Computed values

MgNiSnO₄ (Imma) | r2SCAN+U | average on-site force constant of Mg: 179 N/m | average on-site force constant of Ni: 209 N/m | average on-site force constant of Sn: 450 N/m | average on-site force constant of O: 213 N/m
K2NiF4-type Ca₂GeO₄ (I4/mmm), (001)-plane biaxial strain: +0.75% | TASK | effective mass of electrons: 0.49 m_0
Ti₂N₂Se (P3̄m1), lattice parameters set to Ti₂N₂S values | PBEsol | density of states within about 0.2 eV of the Fermi energy: 0.135 states/eV per atom | VRH shear modulus G: 88.72 GPa | Hill Young's modulus EH: 234.0 GPa | single-crystal elastic constant C11: 320.2 GPa | single-crystal elastic constant C12: 197.2 GPa | single-crystal elastic constant C13: 142.4 GPa
CdY₂SiO₆ (R3̄), lattice parameters set to CdLa₂SiO₆ values | HSE06 | calculated electronic band gap: 4.7 eV
Ta2NbRh (P42/mmc) | r2SCAN | Vzz(Ta): 16.6 ×10²¹ V/m² | ηQ(Ta): 0.37 | abs(CQ) for Ta: 1276 MHz | position of the highest-frequency peak in the tantalum NQR spectrum: 270 MHz | Vzz(Nb): 11.1 ×10²¹ V/m² | ηQ(Nb): 0.00
(001)-oriented Cu₂InSn surface (Pmmn), 7.1-Å-thick slab | HSE06 (remark: doubtful) | density of states within about 0.2 eV of the Fermi energy: 0.293 states/eV per atom
YCu₅S₄ (Immm) | HSE06 | calculated electronic band gap: 1.4 eV
Pd | r2SCAN | electron-phonon resistivity at 300 K: 10 uOhm cm; vs measured: resistivity 10.8 μΩ cm (bulk value)
Rb₃HgMn₂Br₉ (P3̄m1) | r2SCAN+U+rVV10 | me* in the ab plane: 0.24 m_0 | effective electron mass in the c direction: 0.30 m_0
CuIrF6 (P-1) | r2SCAN | NV (300 K): 3.3e+20 cm^-3 | E(VB) − E(VB−1) in the spin channel of the valence-band maximum: 0.08 eV | absolute VBM↑–VBM↓ separation: 0.32 eV
ScPd₁₄Te (P4/mmm) | r2SCAN | Sc 3d partial density of states at the Fermi level per eV per Sc atom: 0.17 | Pd 4d partial density of states at the Fermi level per eV per Pd atom: 0.90 | Te 5s partial density of states at the Fermi level per eV per Te atom: 0.10 | Te 5p partial density of states at the Fermi level per eV per Te atom: 0.37
FrCdCmSe₃ (Cmcm) | r2SCAN+rVV10 | a-axis electron effective mass: 0.27 m_0 | effective electron mass in the c direction: 0.28 m_0 | effective mass of electrons along the crystallographic b axis: 0.36 m_0
PaSiB (P6̄m2) | r2SCAN | volume-normalized absorption cross section of a small nanosphere in water (400–700 nm): 13 μm²/μm³ | volume-normalized absorption cross section of a small nanosphere in water (700–1350 nm): 4.9 μm²/μm³
C₁₂H₁₃BN₈ (P2₁) | r2SCAN+rVV10 | Vzz(B): 0.31 ×10²¹ V/m² | ηQ(B): 0.36 | abs(CQ) for B: 0.306 MHz | position of the highest-frequency peak in the boron NQR spectrum: 0.156 MHz
HgSe (P4₂/mnm), Ga(Hg) defect, 1 out of 16 | SCAN+rVV10 (remark: doubtful: it includes the strain energy of another functional's geometry) | substitution energy E_sub: -0.4 eV
Fe₇Ni (P4/mmm) | vdW-DF2 | V/N: 12 Å^3/atom